DFT results

According to r2SCAN+rVV10, ordered Sr0.625Ca0.375Te (space group R-3m) (calculated at 600 K) has a κ_L along a of 2.7 W m-1 K-1, a lattice thermal conductivity κ_l in the b direction of 2.7 W m-1 K-1 and a c-axis lattice thermal conductivity of 3.1 W m-1 K-1.
At the r²SCAN level, YMgRhPd (space group F-43m) shows an imaginary dielectric function ε_2 (interband only) at 0.5 eV of 118, an imaginary dielectric function ε_2 (interband only) at 0.75 eV of 36, an imaginary dielectric function ε_2 (interband only) at 1 eV of 18, an imaginary dielectric function ε_2 (interband only) at 1.25 eV of 17, an imaginary dielectric function ε_2 (interband only) at 1.5 eV of 18 and an imaginary dielectric function ε_2 (interband only) at 2 eV of 11.
According to DD-RSH-CAM, a sulfur-on-silicon antisite defect (S_Si) in ordered Ge0.5Si0.5S2 (space group I-4) has a (2-/-) thermodynamic transition level above the valence band edge of 2.76 eV and a (2-/-) thermodynamic transition level below the conduction band edge of 1.57 eV.
At the HSE level, a carbon substitutional on aluminum adjacent to a silicon substitutional on aluminum (C_Al–Si_Al) in corundum (aluminum(III) oxide) shows a binding energy for (C_Al-Si_Al) (q = +3) from C_Al (q = +2) + Si_Al (q = +1) (positive if bound) of -0.13 eV, a binding energy for (C_Al-Si_Al) (q = +2) from C_Al (q = +1) + Si_Al (q = +1) (positive if bound) of 0.40 eV, a binding energy for (C_Al-Si_Al) (q = +1) from C_Al (q = 0) + Si_Al (q = +1) (positive if bound) of 0.76 eV and a binding energy for (C_Al-Si_Al) (q = 0) from C_Al (q = -1) + Si_Al (q = +1) (positive if bound) of 1.06 eV.
At the r2SCAN+rVV10 level, TaC(100) (Fm-3m) covered by LaOF(001) (P4/nmm) (remark: this method missed its lab check) shows a bulk static ε_r of the film material along the surface normal of 10.7 and an optical dielectric constant of the film's bulk crystal along the film normal of 3.15.
According to GGA-PBEsol, the neutral carbon vacancy (V_C) (next to 3 Mo and 3 Nb) in ordered Ta0.5Nb0.5MoC (space group P3m1) (24-site supercell, all Δμ = 0 relative to the elemental phases) has a formation energy E_f of 2.46 eV.
At the GGA-PBEsol level, Sc2PbTiO6 (space group R3) ((0001) in-plane biaxial strain of +2.4%) shows an average volume per atom of 12.6 Å^3/atom.
According to r2SCAN+U, NaNi3(CO3)4 (space group R32) has a volume magnetization μ_0M of 0.30 T and a spin polarization ratio at the Fermi level of 100 %.